GGA-PBEsol run on Mg4SnSiO8 (space group I-4) finished: unit cell volume (28 atoms) = 350.0 Å³
GGA-PBE run on Au4Ni2Pd3Sb3 (space group #156) finished: unit cell volume (12 atoms) = 242.1 Å³
optB86b-vdW run on Zn5S2Se3 (space group #119) finished: unit cell volume (20 atoms) = 433.9 Å³
r²SCANh run on tetragonal CsPb2Br5 finished: unit cell volume = 1128 Å³, number of atoms in the cell = 32
LDA run on Cd3HgZn2Te6 (space group #156) finished: unit cell volume = 377.4 Å³, number of atoms in the cell = 12
r²SCAN run on molybdenum diarsenide (space group #12) finished: unit cell volume (12 atoms) = 203.7 Å³
EAM (force field) run on beta-zirconium (space group #229) finished: unit cell volume = 45.73 Å³, number of atoms in the cell = 2
r²SCAN run on Co2NiPd (space group #123) finished: unit cell volume (Z = 1) = 47.64 Å³, volume per atom = 11.91 Å³
r²SCAN run on Zr6RuO (space group #2) finished: unit cell volume = 153.4 Å³, number of formula units Z = 1, volume per atom = 19.17 Å³
r²SCAN run on BaMn3O4 (space group #225) finished: unit cell volume (Z = 8) = 862.7 Å³
PET-OMat-S (machine-learned potential) run on L12 Fe3Ga (space group Pm-3m) finished: unit cell volume (4 atoms) = 48.83 Å³
PET-OMat-S+D3(BJ) (machine-learned potential) run on BAl2P2As (space group #119) finished: unit cell volume = 213.6 Å³, number of formula units Z = 2